U2MoB6 (Pbam)
functional: DFT-r2SCAN
total spin moment: 0.00 μB/formula unit

Hf6Nb2Mn11 (#187)
functional: DFT-PBEsol
remark: the magnetic order is undecided
total spin moment: 3.4 μB/formula unit